Calculated properties

Calculations on RbTaCl6 (space group C2/c, no. 15) with HSEsol yield a unit cell volume (32 atoms) of 897.0 Å³.
Calculations on Ca4Al3GaO10 (space group Cm, no. 8) with DFT-r2SCAN yield a unit cell volume of 412.8 Å³, a number of formula units Z of 2 and a volume per atom of 11.47 Å³.
With DFT-PBEsol, we obtain for Cs2Pd3Se4 (space group Fmmm) a unit cell volume of 1020 Å³ and a number of atoms in the cell of 36.
Calculations on SrCaRuH6 (space group F-43m, no. 216) with r2SCANh yield a unit cell volume of 404.8 Å³ and a number of atoms in the cell of 36.
With PBE0, we obtain for CoP2 (space group P21/c, no. 14) a unit cell volume (12 atoms) of 151.6 Å³.
With optPBE-vdW, we obtain for AlB2-type MnB2 a unit cell volume of 23.28 Å³ and a number of atoms in the cell of 3.
With DFT-r2SCAN, we obtain for Sn2Ge3Se2S3 (space group Cm, no. 8) a unit cell volume (20 atoms) of 482.2 Å³ and a volume per atom of 24.11 Å³.
With DFT-r2SCAN, we obtain for CoPt2Ni3 (space group Cm) a unit cell volume (12 atoms) of 150.3 Å³ and a volume per atom of 12.52 Å³.
With DFT-HSE06, we obtain for Cd3ZnSe3Te (space group Cm) a unit cell volume (16 atoms) of 463.4 Å³.
Calculations on NbNi2Si2 (space group I4/mmm, no. 139) with DFT-r2SCAN yield a unit cell volume (10 atoms) of 127.6 Å³.
With DFT-PBEsol, we obtain for rock-salt SrO (space group Fm-3m) a unit cell volume (8 atoms) of 135.3 Å³ and a volume per atom of 16.92 Å³.
With DFT-r2SCAN, we obtain for B20 RuGe (space group P213, no. 198) a unit cell volume (8 atoms) of 114.4 Å³.
With DFT-HSE06, we obtain for LiRu2B2 (space group P4/mbm, no. 127) a unit cell volume of 94.19 Å³, a number of formula units Z of 2 and a volume per atom of 9.419 Å³.
With DFT-PBE, we obtain for Cd4MgTe5 (space group Imm2) a unit cell volume of 711.1 Å³ and a number of formula units Z of 2.
Calculations on YFeAl4 (space group Pmma) with DFT-r2SCAN yield a unit cell volume of 203.4 Å³, a number of formula units Z of 2 and a volume per atom of 16.95 Å³.
With vdW-DF3-opt1, we obtain for ZrRh3Ge2 (space group P63/mmc, no. 194) a unit cell volume of 182.0 Å³, a number of formula units Z of 2 and a volume per atom of 15.17 Å³.
With DFT-PBEsol, we obtain for beta-cristobalite SiO2 (space group I-42d, no. 122) a unit cell volume of 184.1 Å³, a number of atoms in the cell of 12 and a volume per atom of 15.34 Å³.
Calculations on BaLa2O2F4 (space group I4/mmm, no. 139) with DFT-r2SCAN yield a unit cell volume of 309.2 Å³ and a number of atoms in the cell of 18.
With DFT (LDA), we obtain for HfTe (space group P63mc, no. 186) a unit cell volume of 102.4 Å³ and a number of formula units Z of 2.
With DFT-r2SCAN, we obtain for YB3O6 (space group P21/c) a unit cell volume of 384.4 Å³ and a number of formula units Z of 4.
With DFT-PBE, we obtain for Ga3AsP2 (space group Imm2, no. 44) a unit cell volume (Z = 2) of 267.0 Å³.
Calculations on LaLuO3 (space group P3m1, no. 156) with PBE+D3(BJ) yield a unit cell volume of 72.99 Å³, a number of formula units Z of 1 and a volume per atom of 14.60 Å³.
Calculations on La3Y2LuSb3Bi3 (space group Cm, no. 8) with MACE-MPA-0 (machine-learned potential) yield a unit cell volume of 795.0 Å³, a number of atoms in the cell of 24 and a volume per atom of 33.13 Å³.
Calculations on dyscrasite (Ag3Sb) (space group Pmm2, no. 25) with DFT (LDA) yield a unit cell volume of 74.32 Å³, a number of formula units Z of 1 and a volume per atom of 18.58 Å³.